Simulation summary

Rb2KGaF6 in R3
functional: r2SCAN meta-GGA
unit cell volume (hexagonal axes, Z = 3): 532.8 Å³

Ba3Mo2O8 in C2/c
functional: r2SCAN meta-GGA
volume of the unit cell (52 atoms): 892.3 Å³